Calculated properties

Formula	Space group	Functional	Net moment [μB per atom]
VKBr₃	No. 14	r²SCAN	0.00
Ba₄S₃Cl₂	No. 63	r²SCAN	0.00
Au₄Ag₉Li₃Te₈	No. 146	r2SCAN+rVV10	0.00
SnLuCsS₄	No. 4	r2SCAN+rVV10	0.00